Simulation summary

NiSc6N4 (I4/mmm) by r2SCAN → total spin moment per formula unit 0.00 μB
YbCuBi (P63/mmc) by r2SCAN → total spin moment per formula unit 0.00 μB
CaAg2HfO4 (Pbcn) by r2SCAN → total spin moment per formula unit 0.00 μB
MnPu2N3 (Immm) by r2SCAN → total spin moment per formula unit 5.96 μB
MnFe3 (P4/mmm) by LDA (remark: other calculations of this phase find no net moment) → total spin moment per formula unit 6.82 μB
K2AcNpS4 (P2/m) by r2SCAN+rVV10 → total spin moment per formula unit 0.00 μB
CaFeIrGe2 (I-4m2) by BEEF-vdW (remark: other calculations of this phase find no net moment) → total spin moment per formula unit 1.01 μB
Mn2RuNbO6 (R3) by PBEsol (remark: not the ground state) → total spin moment per formula unit 9.0 μB
FeI3 (C2/m) by HSE06 (remark: other calculations of this phase find no net moment) → total spin moment per formula unit 5.0 μB
VTe2 (C2/m) by r2SCAN+rVV10 (remark: the magnetic order is undecided) → total spin moment per formula unit 1.30 μB
Sc2Ti2B5C (R-3m) by r2SCAN → total spin moment per formula unit 0.00 μB
RbScCo2F10 (Pmma) by PBE+U → total spin moment per formula unit 0.00 μB
TlNiRhCl6 (P-31m) by r2SCAN+rVV10 (remark: another spin order may be lower) → total spin moment per formula unit 2.00 μB
RbLuSe2 (R-3m) by r2SCAN+rVV10 → total spin moment per formula unit 0.00 μB
K2BiRuO6 (Fm-3m) by WC (remark: another spin order may be lower) → total spin moment per formula unit 1.02 μB
LiTl3Lu2Cd3Zn3Mn2S13 (P3m1) by r2SCAN → total spin moment per formula unit 0.00 μB